First-principles data

| compound | symmetry | system | functional | remark | result |
|---|---|---|---|---|---|
| Fe3C-type Pd₃Si | - | dilute B dopant on a Si site (B_Si) | r2SCAN | with a chemical potential of -2.33 eV for the replaced atom | solution energy relative to the elemental solute -0.71 eV |
| In₄SSe₃ | No. 8 | - | r2SCAN+rVV10 | - | V/N 29 Å^3/atom |